DFT results

AlScSe₃ in #40 by r²SCAN → n (E ∥ a) 2.573, refractive index n_b (E ∥ b) 2.144, n (E ∥ c) 2.563
BiYO₂S in #156 by r²SCAN → refractive index for light polarized perpendicular to the c axis 2.557, n (E ∥ c) 2.573
Ga₂Ca₂O₅ in #46 by r²SCAN → n (E ∥ a) 1.918, refractive index n_b (E ∥ b) 1.896, n (E ∥ c) 1.892
Al₂Cu₂Te₃S in #5 by r²SCAN → refractive index n_b (E ∥ b) 2.837, refractive index with the optical electric field at polar angle 72° from the z-axis and azimuthal angle 0° from the x-axis 2.842, refractive index with the optical electric field at polar angle 18° from the z-axis and azimuthal angle 180° from the x-axis 2.851
Ba2YInSe5 in Cmc21 by r²SCAN and r²SCAN+rVV10 → n (E ∥ a) 2.520, refractive index n_b (E ∥ b) 2.429, n (E ∥ c) 2.459
AlNb₃P₆O₂₄ in #146 by r²SCAN → refractive index for light polarized perpendicular to the c axis 1.811, n (E ∥ c) 1.772
CuTl₂AsO₄ in #4 by r²SCAN → refractive index with the optical electric field at polar angle 29° from the z-axis and azimuthal angle 0° from the x-axis 2.145, refractive index with the optical electric field at polar angle 61° from the z-axis and azimuthal angle 180° from the x-axis 2.198, refractive index n_b (E ∥ b) 2.211
ScYO₃ in #185 by r²SCAN → refractive index for light polarized perpendicular to the c axis 1.974, n (E ∥ c) 2.029